Computed values

When Mo2VO8 (space group P-3m1) is calculated with vdW-DF2, the unit-cell volume is 174.4 Å³, the number of formula units Z is 1 and the volume per atom is 15.86 Å³.
We ran PET-MAD-S 1.6 (machine-learned potential) on GaAlP2 (space group P-4m2) and found that its volume of the conventional unit cell is 81.57 Å³ and its number of formula units Z is 1.
When In3Pd4Tm (space group R-3m) is calculated with DFT (PBE), the cell volume (hexagonal axes) is 446.4 Å³ and the number of formula units Z is 3.
When TbLi2SbSe4 (space group P2/m) is calculated with r2SCAN meta-GGA, the unit cell volume (8 atoms) is 186.6 Å³.
When Rh3TiH (space group Pm-3m) is calculated with r2SCAN+rVV10, the unit cell volume (Z = 1) is 57.60 Å³.
We ran r2SCAN+rVV10 on LaCaAsTe (space group P42/mmc) and found that its cell volume is 490.6 Å³ and its number of atoms in the cell is 16.
When Sc5Zr3N8 (space group R-3m) is calculated with r2SCAN meta-GGA, the cell volume (hexagonal axes) is 557.8 Å³, the number of formula units Z is 3 and the volume per atom is 11.62 Å³.
We ran r2SCAN+rVV10 on SnPt2S6 (space group P-31m) and found that its unit-cell volume (Z = 1) is 189.5 Å³.
When Rh2VSn (space group I4/mmm) is calculated with LAK, the unit cell volume (8 atoms) is 128.3 Å³.
We ran HSE06 hybrid DFT on Sc2Ba3O5Te (space group P4/mmm) and found that its volume of the unit cell (11 atoms) is 208.4 Å³.
When ZrScGa4 (space group P6/mmm) is calculated with DFT-LDA, the cell volume V is 99.26 Å³ and the number of formula units Z is 1.
We ran r2SCAN meta-GGA on TlHg2Li3 (space group P4/mmm) and found that its volume of the conventional unit cell is 112.5 Å³ and its number of atoms in the cell is 6.
When Bi2Mg2Ca (space group P-3m1) is calculated with r2SCANh, the volume of the conventional unit cell (5 atoms) is 150.0 Å³ and the volume per atom is 30.00 Å³.
We ran PET-OMat-S (machine-learned potential) on Fe3Co2Ni (space group P4/mmm) and found that its unit cell volume is 68.76 Å³ and its number of formula units Z is 1.
When Mg3B2N4 (space group I213) is calculated with r2SCAN meta-GGA, the conventional cell volume is 454.7 Å³ and the number of atoms in the cell is 36.
When Cs2Li4PSb (space group Pmm2) is calculated with PET-MAD-S 1.6 (machine-learned potential), the cell volume V is 228.3 Å³ and the number of formula units Z is 1.